DFT results

| Crystal | Symmetry | Theory | Result |
|---|---|---|---|
| BAlN2 | P-4m2 | MS2 | conventional cell volume 32.21 Å³; number of atoms in the cell 4; volume per atom 8.053 Å³ |
| Al2Ga2Ba3O9 | C2 | r²SCAN | cell volume V (Z = 2) 543.0 Å³ |
| Zn2SO | P-4m2 | PET-OMAD-S (machine-learned potential) | conventional cell volume 60.57 Å³; number of formula units Z 1 |
| OsRbO4 | I4_1/amd | r²SCAN | unit cell volume (Z = 4) 467.5 Å³ |
| ScNdSe3 | Pnma | PBE | unit cell volume (20 atoms) 509.6 Å³ |
| Ni5O4(AsO4)2 | C2/m | r²SCAN | volume of the conventional unit cell (Z = 2) 400.1 Å³; volume per atom 10.53 Å³ |
| MoN | P-62m | SCAN | volume of the conventional unit cell 64.65 Å³; number of atoms in the cell 6 |
| NiCoCr6 | P-6m2 | PBEsol | cell volume V 88.22 Å³; number of formula units Z 1 |
| Sn2ZrS6 | P-31m | r2SCAN+rVV10 | conventional cell volume 210.5 Å³; number of atoms in the cell 9 |
| Mg2AgAu3 | C2/m | r²SCAN | unit cell volume (Z = 4) 422.6 Å³ |
| Pd6TiSr | P4/mmm | r²SCAN | unit cell volume 133.2 Å³; number of atoms in the cell 8 |
| CoTi2Te4 | C2/m | r2SCAN+rVV10 | cell volume V (14 atoms) 308.7 Å³ |